Task: estimate the PBEsol on HSE06 bands result for electron transport in corundum-type Ga2O3.
Answer: carrier drift mobility in the a direction at room temperature 440 cm² V⁻¹ s⁻¹ and drift mobility along the c axis at room temperature 380 cm² V⁻¹ s⁻¹

Task: estimate the PBEsol on HSE06 bands with spin–orbit coupling result for electron transport in stannite-type Cu2ZnGeS4.
Answer: carrier drift mobility in the a direction at room temperature 840 cm² V⁻¹ s⁻¹ and drift mobility along the c axis at room temperature 940 cm² V⁻¹ s⁻¹

Task: estimate the PBEsol on HSE06 bands result for electron transport in 2H-ZnS.
Answer: carrier drift mobility in the a direction at room temperature 460 cm² V⁻¹ s⁻¹ and drift mobility along the c axis at room temperature 480 cm² V⁻¹ s⁻¹